Computed values

BaCu₂SnS₄ (P3₁21, trigonal) by r²SCAN + SOC (remark: The undoped crystal's own electrons and holes change the coefficient by 10 μV/K or more up to 10¹⁹ per cm³ at 900 K, and the second set's often at heavier doping and lower temperature too. Those values, of which some even have their sign reversed, hang on the gap, and on giving electrons and holes the same relaxation time. r2SCAN usually makes a gap too narrow. HSE06 gives these bands a gap of 1.60 eV) → thermopower S (undoped, a direction, 600 K) -463 μV K⁻¹, thermopower S (undoped, a direction, 900 K) -333 μV K⁻¹, undoped c-axis Seebeck coefficient at 600 K -612 μV K⁻¹, undoped c-axis Seebeck coefficient at 900 K -418 μV K⁻¹